Au2 Pd9 Sc1 (space group No. 123) by r2SCAN → stiffness coefficient c11 205 GPa, stiffness coefficient c12 157 GPa, stiffness coefficient c13 151 GPa, stiffness coefficient c33 210 GPa, stiffness coefficient c44 74.6 GPa, stiffness coefficient c66 77.9 GPa
O7 P2 Ru1 Zn1 (space group No. 14) by r2SCAN+rVV10 → heat of formation -1.9 eV per atom
Ba1 Hf4 Se12 Y2 (space group No. 162) by r2SCAN+rVV10 → computed band gap 1.5 eV
In–Sn–O glass (35.8 at.% In, 3.5 at.% Sn and 60.7 at.% O) by r2SCAN+rVV10 (remark: a learned potential made the glass) → Cahill-Pohl lower limit to the thermal conductivity at 300 K 0.89 W m⁻¹ K⁻¹, high-temperature limit of the Cahill-Pohl minimum thermal conductivity 0.99 W m⁻¹ K⁻¹, longitudinal acoustic velocity 4.97 km/s, shear sound velocity 2.49 km/s
Pr2Ni5B4 (space group C2/m) by r2SCAN → electronic density of states at the Fermi level N(E_F) 0.47 per eV per atom
CaCN2 (space group R-3m), holes by r2SCAN+SOC → 300 K Seebeck coefficient when doped to 1e+18 carriers per cubic centimeter 578 μV/K, 300 K Seebeck coefficient when doped to 1e+19 carriers per cubic centimeter 381 μV/K, 300 K Seebeck coefficient when doped to 1e+20 carriers per cubic centimeter 194 μV/K, 300 K Seebeck coefficient when doped to 1e+21 carriers per cubic centimeter 61 μV/K
Ga5 Rh4 Ru1 (space group No. 123) by r2SCAN → interband ε_2 at 3 eV 13, interband ε_2 at 5 eV 5.0
Ag1 F4 Sr1 (space group No. 12) by r2SCAN → hull distance 26 meV per atom, cohesion energy 4.14 eV per atom, ρ 4.85 g/cm³
Ca2Os3B5 (space group C2) by r2SCAN → stiffness coefficient c44 121 GPa, stiffness coefficient c55 29.1 GPa, stiffness coefficient c66 35.2 GPa, stiffness coefficient c15 -18.6 GPa, stiffness coefficient c25 -14.1 GPa, stiffness coefficient c35 -19.1 GPa
Ca3 Ga3 Zn2 (space group No. 63) by r2SCAN → intensity reflection coefficient at 450 nm 56 %, intensity reflection coefficient at 550 nm 56 %, intensity reflection coefficient at 633 nm 61 %, intensity reflection coefficient at 650 nm 62 %
Au1 Ba4 Se3 (space group No. 221) by HSE06 → computed energy gap for one spin direction 3.04 eV
Pm-3m Ba3SnO(110) on Fm-3m Rh(110) by r2SCAN+rVV10 → work of interfacial separation 1.86 J m⁻², shortest distance across the interface 2.72 Å, work function of Ba3SnO minus that of Rh -2.74 eV